First-principles data

According to DFT-LDA, P2OS2 in #12 has a hole conductivity effective mass (directional harmonic mean) of 0.877 m0. At the DFT (PBEsol) level, delafossite InAgO2 in #166 (remark: doubtful: the gap is so narrow that the bands may be inverted) shows a hole conductivity effective mass (directional harmonic mean) of 1.088 m0. According to r2SCAN meta-GGA, CsGeTaS5 in #2 ((001) in-plane biaxial strain of +3.6%) (remark: doubtful) has a hole conductivity effective mass (directional harmonic mean) of 2.776 m0. According to rVV10, NbVO5 in P21/m (remark: doubtful) has a hole conductivity effective mass (directional harmonic mean) of 2.418 m0. According to MS0, CsRbCa2Bi2 in P4mm (remark: doubtful) has a hole conductivity effective mass (directional harmonic mean) of 2.110 m0. According to DFT (PBEsol), KFeO3 in #146 has a hole conductivity effective mass (directional harmonic mean) of 6.729 m0, a VRH shear modulus G of 38.58 GPa, a polycrystalline Young's modulus (Hill) of 99.26 GPa, a largest single-site spin moment (m_max) of 2.054 Bohr magnetons and a ν (Hill average) of 0.286. At the rev-vdW-DF2 level, Bi3InSe6 in #166 (R-3m ordering, 17% unlike pairs) shows a hole conductivity effective mass (directional harmonic mean) of 0.266 m0 and an energy relative to the R3m ordering of 0.305 meV per atom. At the r2SCAN meta-GGA level, CaSnSSe in #25 (remark: doubtful: the gap is so narrow that the bands may be inverted) shows a hole conductivity effective mass (directional harmonic mean) of 0.060 m0.